Calculated properties

formula & symmetry & method & remark & result \\
\hline
Ti₅InGa₂ & No. 140 & r2SCAN & - & unit cell volume (Z = 4) 558.7 Å³ \\
Pb₄Te₃I₂ & No. 12 & r²SCAN+rVV10 & - & unit cell volume 679.0 Å³; number of atoms in the cell 18; volume per atom 37.72 Å³ \\
Ba3Ge2Si2 & Immm & r2SCAN & - & unit cell volume 411.2 Å³; number of atoms in the cell 14 \\
KSrTiNbO₆ & No. 160 & r2SCAN & - & unit cell volume (hexagonal axes, 30 atoms) 374.4 Å³; volume per atom 12.48 Å³ \\
Sc₃AlN & No. 194 & r²SCAN+rVV10 & - & unit cell volume (Z = 2) 175.9 Å³; volume per atom 17.59 Å³ \\
PdGe2O6 & P42/mnm & r2SCAN & - & unit cell volume 175.3 Å³; number of formula units Z 2 \\
CoNi3Si4 & R3 & MACE-MPA-0 (machine-learned potential) & - & unit cell volume (hexagonal axes) 265.2 Å³; number of atoms in the cell 24 \\
NaTlSO₄ & No. 159 & r2SCAN & - & unit cell volume 242.8 Å³; number of atoms in the cell 14 \\
SrMg2Ag4 & I4/mmm & PBEsol & - & unit cell volume 289.0 Å³; number of atoms in the cell 14; volume per atom 20.65 Å³ \\
LaVF₇ & No. 14 & r²SCAN+U+rVV10 & - & unit cell volume (Z = 4) 468.0 Å³ \\
SiC & No. 187 & PBE & - & unit cell volume (Z = 1) 18.25 Å³ \\
HgIn5 & P-6m2 & PET-OMAD-S (machine-learned potential) & - & unit cell volume 151.7 Å³; number of formula units Z 1; volume per atom 25.29 Å³ \\
Lu₂Nb₂S₃O₅ & No. 1 & PBEsol & - & unit cell volume 184.0 Å³; number of formula units Z 1; volume per atom 15.33 Å³ \\
Tl₄Cu₃F₁₀ & No. 139 & r2SCAN & - & unit cell volume 512.0 Å³; number of formula units Z 2; volume per atom 15.06 Å³ \\
In₂ZnSiO₄ & No. 12 & r2SCAN & - & unit cell volume (16 atoms) 193.5 Å³ \\
Y₅Pt₂O₁₂ & No. 12 & r2SCAN & - & unit cell volume 503.9 Å³; number of formula units Z 2; volume per atom 13.26 Å³ \\
InGaSeTe & No. 160 & optB88-vdW & - & unit cell volume (hexagonal axes) 373.0 Å³; number of formula units Z 3; volume per atom 31.08 Å³ \\
PbAl₂Br₈ & No. 12 & r²SCAN+rVV10 & - & unit cell volume (Z = 2) 749.5 Å³; volume per atom 34.07 Å³ \\
V2RuCoGe2 & Pmn21 & r2SCAN & - & unit cell volume 162.0 Å³; number of formula units Z 2 \\
YScTa₂O₈ & No. 3 & PBEsol & - & unit cell volume 144.9 Å³; number of formula units Z 1 \\
MgCe₂Ni₂ & No. 127 & PBEsol & - & unit cell volume 196.1 Å³; number of formula units Z 2 \\
Al₂InGa₃P₆ & No. 8 & revPBE+D3(BJ) & doubtful: the cell isn't fully relaxed & unit cell volume (24 atoms) 497.0 Å³ \\
ZrPtPdZn & No. 216 & HSE03 & - & unit cell volume (Z = 4) 263.6 Å³ \\
tetragonal Cr₂B & - & r2SCAN & - & unit cell volume (12 atoms) 110.8 Å³; volume per atom 9.231 Å³ \\